At the r2SCAN+rVV10 level, Mg8TcSn7Sb16 (space group P-4) shows a total spin moment of 0.00 μB per formula unit.
According to HSE06 hybrid DFT, Sc4ZrFe5 (space group P4/mmm, #123) (remark: doubtful: it relaxed to a cell whose proportions differ from the given one's by over 8%; another spin order may be lower) has a total spin moment of 12.19 μB per formula unit.